Simulation summary

At the r2SCAN meta-GGA level, Mg₇Sn (space group I4/mmm, no. 139) shows an energy above the hull (EAH) of 42 meV/atom, a cohesive energy per atom of 1.96 eV/atom, an electronic density of states at the Fermi level N(E_F) of 0.37 per eV per atom, a γ_band of 6.96 mJ/(mol K²), a density of 2.66 g/cm³ and a formation energy per atom including spin-orbit coupling of -0.056 eV/atom.
According to r2SCAN meta-GGA, Au₁₂InZn₃ (space group P4/mmm, no. 123) has an energy above the hull (EAH) of 29 meV/atom, a cohesive energy per atom of 3.11 eV/atom, an electronic density of states at the Fermi level N(E_F) of 0.29 per eV per atom, a γ_band of 10.9 mJ/(mol K²), a density of 16.23 g/cm³ and a formation energy per atom including spin-orbit coupling of -0.124 eV/atom.
According to r2SCAN+rVV10, Ag₆Br₁₂Rh (space group R-3, no. 148) has an energy above the hull (EAH) of 32 meV/atom, a cohesive energy per atom of 2.62 eV/atom, an electronic density of states at the Fermi level N(E_F) of 0.44 per eV per atom, a γ_band of 19.9 mJ/(mol K²) and a density of 5.71 g/cm³.
According to r2SCAN meta-GGA, Ge₂LaZn₂ (space group I4/mmm, no. 139) has an energy above the hull (EAH) of 22 meV/atom, a cohesive energy per atom of 3.44 eV/atom, an electronic density of states at the Fermi level N(E_F) of 0.38 per eV per atom, a γ_band of 4.50 mJ/(mol K²) and a density of 6.94 g/cm³.
At the r2SCAN meta-GGA level, Mg3Ga8 (space group Immm) shows an energy above the hull (EAH) of 94 meV/atom, a cohesive energy per atom of 2.57 eV/atom, an electronic density of states at the Fermi level N(E_F) of 0.30 per eV per atom, a γ_band of 7.9 mJ/(mol K²) and a density of 4.90 g/cm³.
At the r2SCAN+rVV10 level, V4CTe5 (space group C2/m) shows an energy above the hull (EAH) of 183 meV/atom, a cohesive energy per atom of 4.40 eV/atom, an electronic density of states at the Fermi level N(E_F) of 0.40 per eV per atom, a γ_band of 9.3 mJ/(mol K²), a density of 6.69 g/cm³ and a formation energy per atom including spin-orbit coupling of -0.401 eV/atom.
At the r2SCAN meta-GGA level, Ba₂GaZn₃ (space group Fmmm, no. 69) shows an energy above the hull (EAH) of 47 meV/atom, a cohesive energy per atom of 2.17 eV/atom, an electronic density of states at the Fermi level N(E_F) of 0.92 per eV per atom, a γ_band of 13.02 mJ/(mol K²) and a density of 5.22 g/cm³.
According to r2SCAN meta-GGA, As₃Rh₄SbSr₂ (space group P-4m2, no. 115) has an energy above the hull (EAH) of 70 meV/atom, a cohesive energy per atom of 4.44 eV/atom, an electronic density of states at the Fermi level N(E_F) of 0.52 per eV per atom, a γ_band of 12.2 mJ/(mol K²), a density of 7.92 g/cm³ and a formation energy per atom including spin-orbit coupling of -0.791 eV/atom.
At the r2SCAN+rVV10 level, Ba₂BiGaP (space group P2₁/m, no. 11) shows an energy above the hull (EAH) of 49 meV/atom, a cohesive energy per atom of 3.70 eV/atom, an electronic density of states at the Fermi level N(E_F) of 0.42 per eV per atom, a γ_band of 4.90 mJ/(mol K²), a density of 5.61 g/cm³ and a formation energy per atom including spin-orbit coupling of -0.973 eV/atom.
At the r2SCAN meta-GGA level, Ag₂As₂EuSr (space group P-3m1, no. 164) shows an energy above the hull (EAH) of 3 meV/atom, a cohesive energy per atom of 3.49 eV/atom, an electronic density of states at the Fermi level N(E_F) of 0.06 per eV per atom, a γ_band of 0.78 mJ/(mol K²) and a density of 6.88 g/cm³.
According to r2SCAN meta-GGA, La5In2Ge (space group Pbam) has an energy above the hull (EAH) of 44 meV/atom, a cohesive energy per atom of 4.15 eV/atom, an electronic density of states at the Fermi level N(E_F) of 0.80 per eV per atom, a γ_band of 15.12 mJ/(mol K²) and a density of 6.50 g/cm³.
At the r2SCAN meta-GGA level, Cu₄MgY₃ (space group R-3m, no. 166) shows an energy above the hull (EAH) of 52 meV/atom, a cohesive energy per atom of 3.89 eV/atom, an electronic density of states at the Fermi level N(E_F) of 0.61 per eV per atom, a γ_band of 11.52 mJ/(mol K²) and a density of 5.79 g/cm³.